First-principles data

When p-type transport in Ca4 S1 Se1 Te2 in P2/m is calculated with r2SCAN + spin-orbit coupling, the Seebeck coefficient S at T = 600 K and doping concentration 1e+18 cm⁻³ is 496 μV K⁻¹, the Seebeck coefficient S at T = 600 K and doping concentration 1e+19 cm⁻³ is 302 μV K⁻¹, the Seebeck coefficient S at T = 600 K and doping concentration 1e+20 cm⁻³ is 138 μV K⁻¹ and the Seebeck coefficient S at T = 600 K and doping concentration 1e+21 cm⁻³ is 59 μV K⁻¹.
We ran r²SCAN on Al1 Mo5 in C2/m and found that its bulk resistivity times mean free path along the axis where the product is largest is 16.6 ×10⁻¹⁶ Ω m².
When Co3 Fe2 Ge1 in P-3m1 (evaluated at temperature T = 300 K) is calculated with r²SCAN (remark: metallic, and in good metals electrons carry most of the heat; the lattice part leaves out scattering by electrons, so may be too high), the lattice thermal conductivity κL is 32 W/m·K, the κ_lat without phonon-isotope scattering is 34 W/m·K, the κL at 100 nm grain size is 23 W/m·K, the lattice thermal diffusivity is 9.8 mm²/s, the ρc_v is 3.25 MJ/(m³ K) and the heat-capacity-weighted relative anharmonic linewidth (% of phonon frequency) is 0.34.
When Bi1 In4 Sb2 Se1 in I-42m is calculated with GGA-PBEsol, the wavenumber of the lowest-lying optical phonon at the Brillouin zone centre (negative if imaginary) is 29.50 1/cm.
When Cr1 S6 Ti3 in R-3 is calculated with r²SCAN, the principal EFG component Vzz at the Cr site is -1.11 ×10²¹ V/m², the EFG asymmetry parameter η at the Cr site is 0.00, the Cr quadrupolar coupling magnitude is 4.03 MHz, the highest-frequency Cr NQR line is 2.02 MHz, the principal EFG component Vzz at the S site is 2.89 ×10²¹ V/m² and the EFG asymmetry parameter η at the S site is 0.59.
We ran r2SCAN with HSE06 band edges on a F_O center in O2 Sb2 Se3 Sr2 in C2/m (at the chemical potential limit most favorable to the defect) (remark: By its imaginary polar vibration the perfect crystal would distort at 0 K, and these numbers are for the undistorted form) and found that its midgap formation energy is 1.06 eV.
We ran r²SCAN on Cu4 Ga3 La2 Pt1 in P-4m2 and found that its interband ε2 at 3 eV is 7.9 and its interband ε2 at 5 eV is 7.0.
We ran r²SCAN on B4 Na3 O12 Y3 in P63mc and found that its conduction-band effective mass is 0.81 m_e.
We ran r2SCAN+rVV10 and r2SCAN on Sr4SnS5 in I4 and found that its Frohlich coupling strength for holes is 3.81, its binding energy E_pol of a hole polaron is 112 meV and its effective LO phonon energy ħω_LO is 28 meV.
We ran r2SCAN+rVV10 on C8H20Br4N2Pb in P21/c and found that its N 2p electron count per atom (filled states) is 3.9, its occupied N 2p band center relative to the valence band maximum is -8.45 eV, its H 1s electron count per atom (filled states) is 0.6, its occupied H 1s band center relative to the valence band maximum is -6.05 eV, its Pb 6s electron count per atom (filled states) is 2.0 and its occupied Pb 6s band center relative to the valence band maximum is -6.61 eV.
We ran HSE06 fit to orders on Cu1 O1 in P42/mmc (transition: Néel) and found that its Curie-Weiss temperature from HSE06 energy mapping is -88 K.
When a F_O center in Cs1 Ho1 K2 O8 P2 in P-3m1 (defect at 2d (1/3, 2/3, 0.92), optimal synthesis conditions for its formation) is calculated with r2SCAN with HSE06 band edges, the E_form at the VBM (q = +1) is -2.68 eV, the E_form at the VBM (q = 0) is 2.46 eV and the E_form at the VBM (q = -1) is 6.04 eV.
When trigonal Ta2C(01-11) grown on tetragonal CuInSe2(103) is calculated with r2SCAN+rVV10, the closest atomic contact across the interface is 2.00 Å and the interface dipole potential is -0.31 eV.
When Cu1 Sn2 Y1 in P4/nmm is calculated with r²SCAN, the bulk modulus is 70 GPa.
When Au1 Ba1 F1 S1 in Cmme is calculated with r²SCAN, the highest polar longitudinal optical phonon frequency is 331 1/cm.
When Pm-3m TbMg(100) on Fm-3m TaN(100), fit 2 is calculated with r2SCAN+rVV10, the ideal work of separation (W_sep) is 2.51 J/m^2, the closest atomic contact across the interface is 2.20 Å and the work function difference (TbMg minus TaN) is -0.208 eV.